First-principles data

Calculations on InSH in No. 6 (ε_[001] = +2%, uniaxial) with r2SCAN+D3(BJ) yield an atomic volume of 22.4 Å³/atom. Calculations on LaInGeSe4 in P21 with r2SCAN+rVV10 yield an energy offset between the first and second valence bands of 0.08 eV. With r2SCAN+U, we obtain for Li5CoCl8 in No. 65 a hull distance of 29 meV atom⁻¹ and a calculated density of 2.42 g/cm3. With r2SCAN meta-GGA, we obtain for La4InSi in No. 11 a maximum ρλ over the transport axes of 44.8 ×10⁻¹⁶ Ω m² and a transport spin polarization of 2 %.